Calculated properties

SnCd<sub>2</sub>SiP<sub>4</sub> (space group No. 82), Sb<sub>Sn</sub> center; r2SCAN with HSE06 band edges; (+1/0) donor level above the valence band 1.42 eV; (+1/0) donor level below the conduction band 0.54 eV; (0/-1) acceptor level above the valence band 1.72 eV; (0/-1) acceptor level below the conduction band 0.24 eV